First-principles data

Within r2SCAN, La3Cu3Bi4 [I-43d] is found to have a unit-cell volume (40 atoms) of 1025 Å³. ZrIrCuZn [I-4m2, no. 119] was studied in HSE06, where its unit-cell volume (8 atoms) equals 123.2 Å³. Within PET-OMat-S (machine-learned potential), rock-salt SnSe [Fm-3m, no. 225] is found to have a unit-cell volume of 222.2 Å³ and a number of atoms in the cell of 8. Nb5VMo2 [C2, no. 5] was studied in mBEEF, where its unit-cell volume (Z = 2) equals 263.2 Å³ and its volume per atom equals 16.45 Å³. Hg3Zn3Se4Te2 [P3m1, no. 156] was studied in PBEsol, where its unit-cell volume (12 atoms) equals 328.8 Å³. Within PBEsol, Ga6O [R-3m] is found to have a unit-cell volume (hexagonal axes, Z = 6) of 857.8 Å³. DyIr2BeSi [P4/nmm, no. 129] was studied in PBE, where its unit-cell volume equals 157.5 Å³ and its number of formula units Z equals 2. Zn3InAl [P6_3mc, no. 186] was studied in PBEsol, where its unit-cell volume equals 170.6 Å³ and its number of atoms in the cell equals 10. Cs2AuCdI [P4/nmm, no. 129] was studied in HSEsol+SOC, where its unit-cell volume equals 451.1 Å³ and its number of formula units Z equals 2. Within GFN1-xTB (tight binding), SnSi5 [P31m, no. 157] is found to have a unit-cell volume (Z = 2) of 279.8 Å³. Within r²SCAN+rVV10, YLuNi2Sb2 [P-4m2, no. 115] is found to have a unit-cell volume (6 atoms) of 122.3 Å³ and a volume per atom of 20.38 Å³. HfTaFe4 [P-3m1, no. 164] was studied in r2SCAN, where its unit-cell volume (12 atoms) equals 168.1 Å³ and its volume per atom equals 14.01 Å³. Within GFN1-xTB (tight binding), InAl5P2As4 [P3m1, no. 156] is found to have a unit-cell volume (Z = 1) of 268.1 Å³. Zr3TiP2Se4 [Pm, no. 6] was studied in HSE06+D3(BJ), where its unit-cell volume (10 atoms) equals 200.7 Å³. In15TcSe16S8 [P1] was studied in r²SCAN+rVV10, where its unit-cell volume equals 1297 Å³ and its number of formula units Z equals 1. Within r2SCAN, ScAl7N8 [Cm] is found to have a unit-cell volume of 347.8 Å³, a number of formula units Z of 2 and a volume per atom of 10.87 Å³. RbZnSb [C2/m, no. 12] was studied in r²SCAN+rVV10, where its unit-cell volume (12 atoms) equals 406.1 Å³. Au7Sn [Fm-3m, no. 225] was studied in HSE06, where its unit-cell volume equals 582.5 Å³, its number of atoms in the cell equals 32 and its volume per atom equals 18.20 Å³. Within LDA, LiScF4 [R-3m, no. 166] is found to have a unit-cell volume (hexagonal axes, Z = 3) of 187.6 Å³. Within r2SCAN, Li2Mn2GeAs [P4mm, no. 99] is found to have a unit-cell volume of 102.2 Å³ and a number of formula units Z of 1. PbCoHBP2O9 [P-1, no. 2] was studied in r²SCAN+U, where its unit-cell volume equals 339.9 Å³ and its number of formula units Z equals 2. Within PBE, Au4HfS4 [I-42m, no. 121] is found to have a unit-cell volume (18 atoms) of 418.7 Å³ and a volume per atom of 23.26 Å³. Within r2SCAN, CsY2S3 [P-3m1, no. 164] is found to have a unit-cell volume (6 atoms) of 156.8 Å³ and a volume per atom of 26.14 Å³. Within PET-OMat-S (machine-learned potential), AlIn3Te4 [I422, no. 97] is found to have a unit-cell volume of 514.5 Å³ and a number of formula units Z of 2.